Computed values

With r2SCAN+U, we obtain for Ca3FeMoO7 (Cm) a K0 of 129 GPa. Calculations on a pair made of a Ge vacancy and an O interstitial defect in germanium with DFT-HSE06 (remark: shallow levels aren't counted) yield a most positive stable charge state of 0 e and a most negative stable charge state of -2 e. With r2SCAN + spin-orbit coupling, we obtain for Mo3CrB4 (Imm2) a magnetocrystalline anisotropy constant of 0.063 MJ/m³ and a magneto-crystalline anisotropy energy E_MCA of 0.031 meV per magnetic atom. With DFT-r2SCAN, we obtain for HfZrTiPd4As4 (Pm, monoclinic) a hafnium 5d density of states at the Fermi energy per eV per hafnium atom of 0.20, a zirconium 4d density of states at the Fermi energy per eV per zirconium atom of 0.18, a titanium 3d density of states at the Fermi energy per eV per titanium atom of 0.44, a palladium 4d density of states at the Fermi energy per eV per palladium atom of 0.077, an arsenic 4s density of states at the Fermi energy per eV per arsenic atom of 0.005 and an arsenic 4p density of states at the Fermi energy per eV per arsenic atom of 0.073.